Calculated properties

Y<sub>3</sub>NbO<sub>7</sub> (Cmcm) was studied in GGA-PBEsol, where its hole mass (harmonic mean over directions) equals 2.030 m_e, its shear modulus (Hill average) equals 87.49 GPa, its Young's modulus (Hill average) equals 219.6 GPa, its Poisson's ratio (Hill average) equals 0.255 and its longitudinal speed of sound in a polycrystal equals 6.918 km/s. When Y3NbO7 (Fm-3m) is measured, the Young's modulus is 236 GPa. CsCuSe (Cmcm) was studied in GGA-PBEsol (remark: doubtful), where its hole mass (harmonic mean over directions) equals 0.503 m_e. SrYCuS<sub>3</sub> (Cmcm) was studied in vdW-DF-cx, where its hole mass (harmonic mean over directions) equals 0.587 m_e. Zn<sub>2</sub>Cd<sub>5</sub>Te<sub>7</sub> (Imm2) was studied in r²SCAN, where its hole mass (harmonic mean over directions) equals 0.240 m_e, its shear modulus (Hill average) equals 16.46 GPa, its Young's modulus (Hill average) equals 43.74 GPa, its highest zone-centre vibration of the computed cell equals 180.9 cm⁻¹, its Poisson's ratio (Hill average) equals 0.329 and its longitudinal speed of sound in a polycrystal equals 3.374 km/s.